rhombohedral zirconium iridium germanide Zr2Ir3Ge [R-3m] was studied in r²SCAN, where its resistivity times mean free path along worst axis equals 17.1 ×10⁻¹⁶ Ω m².
rhombohedral Hf2SbTe2 [R-3m] was studied in r2SCAN+rVV10, where its exfoliation energy equals 21.9 meV/Å², its exfoliation energy equals 61 meV/atom, its layer states at Fermi level equals 0.33 per eV per atom, its layer work function equals 4.61 eV and its layer thickness between outermost nuclei equals 6.85 Å.
Within r2SCAN+rVV10 with HSE06 band edges, Bi-site Zr in tetragonal bismuth(V) fluoride [I4/m] is found to have a transition level above valence band (+1/0) of 1.20 eV, a transition level below conduction band (+1/0) of 2.92 eV, a transition level above valence band (0/-1) of 2.79 eV and a transition level below conduction band (0/-1) of 1.33 eV.
the L21 Ru2MnGe (110) surface was studied in r²SCAN, where its surface energy equals 2.13 J/m2.
cubic Sc2CoRh intermetallic [Fm-3m] was studied in r²SCAN, where its mean Bader basin volume (Sc) equals 10.4 Å³, its mean Bader basin volume (Co) equals 18.8 Å³ and its mean Bader basin volume (Rh) equals 24.9 Å³.
Within r2SCAN+rVV10, orthorhombic cesium nickel platinum selenide Cs2Ni2PtSe4 [Fmmm] is found to have a quadrupole coupling size (Ni) of 50.9 MHz, a highest NQR line (Ni) of 25.9 MHz, a field gradient Vzz (Se) of 7.12 ×10²¹ V/m² and a field gradient's asymmetry (Se) of 0.44.
monoclinic bismuth mercury oxide Bi2HgO4 [C2/m] was studied in HSE06, where its calculated least direct gap equals 3.39 eV, its calculated band gap with spin-orbit coupling equals 2.82 eV and its calculated least direct gap with spin-orbit coupling equals 3.21 eV.
Within OFR2, NaMoCl6 [R-3] (+2% uniaxial strain along [0001]) is found to have a net moment of 0.12 μB/atom.